Simulation summary

CoGeNO (space group No. 123) | r²SCAN | magnetic moment 0.00 μB per formula unit
O4Se2SrV2 (space group No. 2) | r²SCAN (remark: the magnetic order is undecided) | magnetic moment 1.41 μB per formula unit
KNbO6W (space group No. 216) | r²SCANh | magnetic moment 0.00 μB per formula unit
BaSrCu4O4 (space group I-4m2) | r²SCAN+U | magnetic moment 0.00 μB per formula unit
Sr2RhIrO6 (space group C2/m) | r²SCAN | magnetic moment 2.0 μB per formula unit
W2Zr (space group No. 227) | GGA-PBEsol | magnetic moment 0.00 μB per formula unit
CoRuSc (space group No. 74) | r²SCAN (remark: the magnetic order is undecided) | magnetic moment 0.00 μB per formula unit
Cs2F7Rh (space group No. 69) | r²SCAN | magnetic moment 0.06 μB per formula unit
Pr2S2Te (space group I4/mmm) | GGA-PBEsol (remark: another spin order may be lower) | magnetic moment 4.0 μB per formula unit
V2MoFe (space group Pmma) | GGA-PBEsol | magnetic moment 0.30 μB per formula unit
NiO6Sr2U (space group No. 225) | GGA-PBEsol (remark: doubtful; another spin order may be lower) | magnetic moment 2.0 μB per formula unit
Ni2O3 (space group No. 206) | AM05 | magnetic moment 0.06 μB per formula unit